First-principles data

crystal & space group & functional & result \\
\hline
NiAu$_{2}$Cu & Pmmm & r2SCAN+rVV10 & volume of the unit cell (Z = 1) 56.00 Å³ \\
beta-germanium nitride & - & GGA-PBE & unit cell volume 178.1 Å³; number of formula units Z 2; volume per atom 12.72 Å³ \\
Ni$_{2}$GaGe$_{2}$ & Pmmn & SevenNet-0 (machine-learned potential) & cell volume V (10 atoms) 144.7 Å³; volume per atom 14.47 Å³ \\
HfTa$_{5}$C$_{3}$Ge$_{3}$ & P3m1 & GGA-PBEsol & conventional cell volume (Z = 1) 202.2 Å³; volume per atom 16.85 Å³ \\
Ti$_{2}$Pt$_{2}$NiCuAl$_{2}$ & P$\bar{4}$m2 & r²SCAN & cell volume V (Z = 1) 112.8 Å³; volume per atom 14.10 Å³ \\
ordered Sn$_{0.5}$Ge$_{0.5}$Se$_{2}$ & P4$_{1}$22 & r²SCAN & conventional cell volume 605.3 Å³; number of atoms in the cell 24 \\
ordered CuAl$_{0.5}$Ga$_{0.5}$Se$_{2}$ & I$\bar{4}$ & vdW-DF-C09 & unit-cell volume 354.3 Å³; number of atoms in the cell 16 \\
ScTaC$_{2}$ & Fd$\bar{3}$m & GGA-PBEsol & cell volume V 731.6 Å³; number of atoms in the cell 64 \\
InAlO$_{3}$ & C2/m & GGA-PBEsol & conventional cell volume 239.0 Å³; number of atoms in the cell 20 \\
HfMoN$_{2}$ & P$\bar{3}$m1 & PET-OMAD-S (machine-learned potential) & volume of the conventional unit cell (Z = 1) 42.88 Å³ \\
AuSn$_{3}$Se$_{2}$ & I4/mmm & r2SCAN+rVV10 & volume of the unit cell (12 atoms) 296.4 Å³ \\
Ta$_{2}$WV & P4/mmm & PET-OMAD-S (machine-learned potential) & cell volume 63.97 Å³; number of formula units Z 1 \\
K$_{4}$PCl & P$\bar{6}$m2 & PET-MAD-S 1.6 (machine-learned potential) & unit-cell volume (6 atoms) 187.7 Å³ \\
Fe3Ir13 & Amm2 & r²SCAN & volume of the unit cell (Z = 2) 444.8 Å³ \\
WNi$_{9}$Ga$_{2}$ & P4/mmm & r²SCAN & cell volume 134.8 Å³; number of formula units Z 1; volume per atom 11.23 Å³ \\
Y$_{2}$O & P$\bar{3}$m1 & BLYP & unit-cell volume 64.22 Å³; number of formula units Z 1; volume per atom 21.41 Å³ \\
Sr$_{2}$RuNbO$_{6}$ & P4/mmm & SevenNet-0 (machine-learned potential) & unit cell volume 132.3 Å³; number of atoms in the cell 10 \\
Ca$_{3}$Co(SeO$_{3}$)$_{4}$ & I4$_{1}$/a & r2SCAN+U & unit cell volume (Z = 4) 1300 Å³ \\
KLuO2 & R-3m & PBEsol+D4 & cell volume V (hexagonal axes, Z = 3) 177.7 Å³; volume per atom 14.81 Å³ \\
Bi$_{3}$GaS$_{6}$ & Cmc2$_{1}$ & HSE & unit cell volume (40 atoms) 994.8 Å³; volume per atom 24.87 Å³ \\
SnSbF & P$\bar{6}$m2 & GGA-PBEsol & cell volume V 60.10 Å³; number of formula units Z 1 \\
La$_{2}$NiTi$_{3}$O$_{10}$ & I$\bar{4}$m2 & SevenNet-0 (machine-learned potential) & unit-cell volume (32 atoms) 399.1 Å³ \\
Sc$_{3}$AgAl$_{2}$ & P4/mmm & r²SCAN & unit cell volume (6 atoms) 117.4 Å³ \\
PdAu$_{2}$CuIn$_{2}$ & P3m1 & PET-OMat-S (machine-learned potential) & unit-cell volume (Z = 1) 107.6 Å³ \\
orthorhombic perovskite magnesium titanate & - & mBEEF & unit cell volume (Z = 4) 196.2 Å³; volume per atom 9.812 Å³ \\
TaNbS5 & Pmm2 & MACE-MPA-0 (machine-learned potential) & unit cell volume (14 atoms) 318.6 Å³ \\
CaAsS$_{3}$ & R$\bar{3}$ & r2SCAN+D3(BJ) & unit cell volume (hexagonal axes, Z = 6) 741.3 Å³; volume per atom 24.71 Å³ \\
MgCdZn$_{2}$S$_{4}$ & I$\bar{4}$ & r2SCAN+rVV10 & volume of the unit cell 342.9 Å³; number of formula units Z 2 \\
LiIr$_{2}$Sb & Fm$\bar{3}$m & r²SCAN & unit-cell volume 233.3 Å³; number of formula units Z 4; volume per atom 14.58 Å³ \\
diamond cubic Si & Fd-3m & SCAN & conventional cell volume (8 atoms) 160.4 Å³ \\
RhAsSe & R$\bar{3}$ & r2SCAN+rVV10 & unit-cell volume (hexagonal axes) 1264 Å³; number of atoms in the cell 72; volume per atom 17.55 Å³ \\
half-Heusler ZrRuSb & - & r2SCAN+rVV10 & volume of the unit cell 249.5 Å³; number of formula units Z 4; volume per atom 20.79 Å³ \\